DFT results

ordered Ge0.5Si2.5N4 (Pm) by PET-OMat-S (machine-learned potential) => unit cell volume (14 atoms) 153.2 Å³, volume per atom 10.95 Å³
In2Al3N2Sb3 (R3m) by r2SCAN+D4 => unit-cell volume (hexagonal axes) 686.7 Å³, number of formula units Z 3
BiMgSbO6 (P42nm) by HSE06 => cell volume V (18 atoms) 213.1 Å³
HfRuIBr5 (Cm) by PET-MAD-S 1.6+D3(BJ) (machine-learned potential) => unit cell volume (16 atoms) 474.0 Å³
Lu6Os6Ga17 (Fm-3m) by r2SCAN => conventional cell volume 2021 Å³, number of formula units Z 4
Ti2RhPtAl2 (P-6m2) by HSE06 => volume of the unit cell 88.85 Å³, number of atoms in the cell 6
HgBePO4 (Pna21) by r2SCAN => unit cell volume 341.0 Å³, number of formula units Z 4
VTc2Rh (Pmm2) by r2SCAN => unit cell volume (Z = 1) 55.48 Å³